With r2SCAN+rVV10, we obtain for PmPr$_2$Tl$_3$S$_6$ in C2/m, no. 12 a distance between the nearest promethium and sulfur atoms of 2.83 angstrom, a distance between the nearest praseodymium and sulfur atoms of 2.87 angstrom and a distance between the nearest thallium and sulfur atoms of 3.22 angstrom.
Calculations on CrMn$_3$P$_6$Te$_2$O$_{24}$ in P1, no. 1 with r2SCAN+U yield a hole effective density of states (Nv) at room temperature of 4.9e+20 per cm³, a VB1–VB2 splitting in the spin channel of the VBM of 0.66 eV and an absolute VBM↑–VBM↓ separation of 0.28 eV.